monoclinic NdCrOS₂ in C2/m, No. 12 | r2SCAN (remark: 4f levels left out; 4f moments left out) | first-order pressure coefficient of the electronic gap 24.6 meV/GPa | theoretical volumetric deformation potential of the energy gap -2.84 eV | relative change in magnetic moment per unit volumetric strain, (dM/M)/(dV/V) 0.32 | bulk modulus (K) 115 GPa
Ba2TeSe5 in Cm | r2SCAN+rVV10 and r2SCAN | strongest IR peak position 124 cm^-1 | infrared intensity IIR of the strongest IR-active phonon 201 km/mol | total integrated IR intensity 887 km/mol | maximum polar LO phonon wavenumber 226 cm^-1
tetragonal CrNbVO₆ in P4₂nm, No. 102 | r2SCAN+U | formation energy relative to the convex hull 9 meV atom⁻¹ | crystal density 5.13 g/cm^3
rhombohedral Cu₃VTeS₃ in R3m, No. 160 | r2SCAN | root-mean-square displacement of Cu along one axis at 0 K 0.049 Å | root-mean-square displacement of V along one axis at 0 K 0.039 Å | root-mean-square displacement of Te along one axis at 0 K 0.038 Å | root-mean-square displacement of S along one axis at 0 K 0.049 Å